orthorhombic TiMoB (space group Cmcm) | r2SCAN, harmonic, at constant volume | harmonic heat capacity CV at 298 K (r2SCAN) 57.6 J/(mol K)